First-principles data

| formula | symmetry | case | method | remark | calculated electronic band gap [eV] |
|---|---|---|---|---|---|
| PbMgCdBr₆ | #163 | - | r²SCAN+rVV10 | - | 3.50 |
| Cs₂NaCdF₆ | #225 | +1.2% (001) biaxial strain | hybrid DFT (HSE06) | - | 0.00 |
| Y4Sb3As | Cmmm | - | hybrid DFT (HSE06) | - | 0.00 |
| Br₂ICl | #12 | +3% (001) biaxial strain | rVV10 | doubtful: it relaxed to a cell whose proportions differ from the given one's by over 8% | 0.91 |
| IrSb3 | Im-3 | - | hybrid DFT (HSE06) | - | 0.69 |
| YCoRhSi₂ | #119 | - | DFT (r2SCAN) | - | 0.00 |
| MnFe3Co2Pt4 | Pmm2 | on the lattice of MnFe3Co2Ni4 | HSE03 | - | 0.00 |
| Zr₂Ta₂NbCo | #12 | uniaxial [001] strain of +2% | hybrid DFT (HSE06) | - | 0.00 |